Simulation summary

According to DFT (r2SCAN), Ca₂RuH₆ (calcium ruthenium hydride) (#225) (at 300 K) has a lattice thermal conductivity at a crystallite size of 100 nm of 11 W/(m·K) and an isochoric heat capacity per unit volume of 1.95 MJ/(m³ K).

According to r2SCAN+U, WP3O9 (Cc) (at 300 K) has a lattice thermal conductivity at a crystallite size of 100 nm of 0.91 W/(m·K) and an isochoric heat capacity per unit volume of 1.95 MJ/(m³ K).